Calculated properties

Y$_{8}$GaTe$_{4}$Se$_{3}$ [R$\bar{3}$m, no. 166] | r²SCAN+rVV10 | energy above hull: 13 meV/atom | cohesive energy: 5.19 eV/atom | states at Fermi level: 0.29 per eV per atom | unenhanced Sommerfeld coefficient: 11.0 mJ/(mol K²) | density: 5.96 g/cm³ | formation energy with spin-orbit coupling: -1.688 eV/atom
La$_{4}$Al$_{2}$O$_{9}$ [P2$_{1}$/c, no. 14] | r²SCAN | vibrational entropy (50 K): 24 J/(mol K) | vibrational entropy (100 K): 88 J/(mol K) | vibrational entropy (200 K): 218 J/(mol K) | vibrational entropy (298 K): 326 J/(mol K) | vibrational entropy (600 K): 552 J/(mol K) | vibrational entropy (1000 K): 734 J/(mol K)
CoAl$_{2}$Cr$_{3}$S$_{8}$ [R3m, no. 160] | r²SCAN | isochoric heat capacity (50 K): 38 J/(mol K) | isochoric heat capacity (100 K): 134 J/(mol K) | isochoric heat capacity (200 K): 258 J/(mol K) | isochoric heat capacity (298 K): 302 J/(mol K) | isochoric heat capacity (600 K): 336 J/(mol K) | isochoric heat capacity (1000 K): 344 J/(mol K)
Y2RuInC [P4/mmm] | r²SCAN | energy above hull: 0.0 meV/atom | cohesive energy: 5.44 eV/atom | states at Fermi level: 0.54 per eV per atom | unenhanced Sommerfeld coefficient: 6.35 mJ/(mol K²) | density: 6.80 g/cm³
SrCrMnP$_{2}$ [I$\bar{4}$m2, no. 119] | r²SCAN | energy above hull: 0.0 meV/atom | cohesive energy: 3.96 eV/atom | states at Fermi level: 0.24 per eV per atom | unenhanced Sommerfeld coefficient: 2.85 mJ/(mol K²) | density: 4.42 g/cm³
Hf$_{2}$VS$_{6}$ [R$\bar{3}$, no. 148] | PBEsol+DMFT | electronic heat capacity coefficient γ: 46.386 mJ/(mol K²)
In2NbVO8 [P2] | PBEsol | mean electronic relative permittivity: 6.035 | mean linear thermal expansion coefficient at 300 K: 5.181 10⁻⁶/K | mean Grüneisen parameter at 300 K: 0.967 | heat capacity at constant pressure at 300 K: 228.4 J/(mol K) | entropy at 298.15 K: 227.2 J/(mol K) | long-wavelength refractive index (mean over directions): 2.457
LaNiZn3 [Cmcm] | r²SCAN | energy above hull: 50 meV/atom | cohesive energy: 2.93 eV/atom | states at Fermi level: 0.56 per eV per atom | unenhanced Sommerfeld coefficient: 6.60 mJ/(mol K²) | density: 7.20 g/cm³
M'-LuTaO4 [P2/c] | r²SCAN | mean linear thermal expansion coefficient at 300 K: 9.765 10⁻⁶/K | mean Grüneisen parameter at 300 K: 1.480 | heat capacity at constant pressure at 300 K: 114.84 J/(mol K) | entropy at 298.15 K: 119.64 J/(mol K)
Ti$_{10}$CuGa$_{2}$Sb$_{5}$ [Cm, no. 8], element: Sb | r²SCAN+rVV10, harmonic, at constant volume | harmonic heat capacity at 298 K by r2SCAN: 416 J/(mol K)
La$_{2}$MgNi [P4/mmm, no. 123] | r²SCAN | energy above hull: 63 meV/atom | cohesive energy: 3.70 eV/atom | states at Fermi level: 0.74 per eV per atom | unenhanced Sommerfeld coefficient: 7.00 mJ/(mol K²) | density: 5.58 g/cm³
Na2CuSbS4 [Amm2] | PBEsol+DMFT | electronic heat capacity coefficient γ: 8.512 mJ/(mol K²)
Y$_{4}$Ni$_{3}$RuSi$_{4}$ [P$\bar{4}$m2, no. 115] | r²SCAN | energy above hull: 33 meV/atom | cohesive energy: 5.43 eV/atom | states at Fermi level: 0.66 per eV per atom | unenhanced Sommerfeld coefficient: 18.7 mJ/(mol K²) | density: 5.75 g/cm³
Y$_{3}$CBi [Pm$\bar{3}$m, no. 221] | r²SCAN | energy above hull: 22 meV/atom | cohesive energy: 5.14 eV/atom | states at Fermi level: 0.58 per eV per atom | unenhanced Sommerfeld coefficient: 6.90 mJ/(mol K²) | density: 6.82 g/cm³ | formation energy with spin-orbit coupling: -0.661 eV/atom
Mn$_{6}$(P$_{3}$O$_{10}$)(P$_{2}$O$_{7}$)$_{2}$ [P2$_{1}$/m, no. 11] | r²SCAN+U | energy above hull: 3 meV/atom | states at Fermi level: 0.16 per eV per atom | unenhanced Sommerfeld coefficient: 13.7 mJ/(mol K²) | density: 3.48 g/cm³
Pu2C3-type Y$_{2}$C$_{3}$ | r²SCAN | energy above hull: 70 meV/atom | cohesive energy: 6.61 eV/atom | states at Fermi level: 0.24 per eV per atom | unenhanced Sommerfeld coefficient: 2.85 mJ/(mol K²) | density: 5.07 g/cm³ [measured: Sommerfeld coefficient 6.3 mJ/(mol K²) (Pu2C3 type), density 5.09 g/cm³ (Pu2C3 type, X-ray density; prepared at 70 kbar, 1300 C, X-ray diffraction)]
C7H5Br2O2Re [P21/m] | r²SCAN+rVV10 | vibrational entropy (50 K): 53 J/(mol K) | vibrational entropy (100 K): 117 J/(mol K) | vibrational entropy (200 K): 214 J/(mol K) | vibrational entropy (298 K): 289 J/(mol K) | vibrational entropy (600 K): 468 J/(mol K) | vibrational entropy (1000 K): 636 J/(mol K)
Hf4SiN2 [Cmcm] | r²SCAN | energy above hull: 85 meV/atom | cohesive energy: 7.02 eV/atom | states at Fermi level: 0.38 per eV per atom | unenhanced Sommerfeld coefficient: 6.23 mJ/(mol K²) | density: 12.45 g/cm³ | formation energy with spin-orbit coupling: -1.355 eV/atom
Ba$_{2}$RuRhGe$_{2}$ [P$\bar{4}$m2, no. 115], +0.5% uniaxial strain along [100] | PBEsol+DMFT | electronic heat capacity coefficient γ: 8.490 mJ/(mol K²)
Co$_{4}$ZnGa$_{5}$ [P4/mmm, no. 123] | r²SCAN | energy above hull: 89 meV/atom | cohesive energy: 3.55 eV/atom | states at Fermi level: 0.27 per eV per atom | unenhanced Sommerfeld coefficient: 6.3 mJ/(mol K²) | density: 8.72 g/cm³
Sc$_{4}$MgGa$_{3}$ [R$\bar{3}$m, no. 166] | r²SCAN | energy above hull: 48 meV/atom | cohesive energy: 3.83 eV/atom | states at Fermi level: 0.51 per eV per atom | unenhanced Sommerfeld coefficient: 9.68 mJ/(mol K²) | density: 4.41 g/cm³
Ba2Pt4CuIn3 [P-4m2] | r²SCAN | energy above hull: 69 meV/atom | cohesive energy: 4.45 eV/atom | states at Fermi level: 0.48 per eV per atom | unenhanced Sommerfeld coefficient: 11.2 mJ/(mol K²) | density: 10.36 g/cm³ | formation energy with spin-orbit coupling: -0.625 eV/atom
MgPd$_{2}$PtO$_{6}$ [Cmmm, no. 65] | r²SCAN | isochoric heat capacity (50 K): 21 J/(mol K) | isochoric heat capacity (100 K): 65 J/(mol K) | isochoric heat capacity (200 K): 138 J/(mol K) | isochoric heat capacity (298 K): 182 J/(mol K) | isochoric heat capacity (600 K): 228 J/(mol K) | isochoric heat capacity (1000 K): 241 J/(mol K)
Ag$_{2}$MgF$_{8}$ [P2$_{1}$/c, no. 14] | r²SCAN | isochoric heat capacity (50 K): 53 J/(mol K) | isochoric heat capacity (100 K): 117 J/(mol K) | isochoric heat capacity (200 K): 192 J/(mol K) | isochoric heat capacity (298 K): 228 J/(mol K) | isochoric heat capacity (600 K): 261 J/(mol K) | isochoric heat capacity (1000 K): 270 J/(mol K)